DFT results

- NbSiSe (P4/nmm, no. 129): r²SCAN+D3(BJ) conventional cell volume (Z = 2) 109.3 Å³
- Cs<sub>3</sub>Cr<sub>4</sub>O<sub>12</sub> (R3, no. 146): DFT (r2SCAN) conventional cell volume (hexagonal axes, 57 atoms) 1131 Å³
- NaLiTa<sub>2</sub>S<sub>4</sub> (P-3m1, no. 164): r²SCAN+D3(BJ) conventional cell volume 130.4 Å³, number of formula units Z 1
- wurtzite MnO (P6<sub>3</sub>mc, no. 186): r²SCANh conventional cell volume (4 atoms) 52.08 Å³, volume per atom 13.02 Å³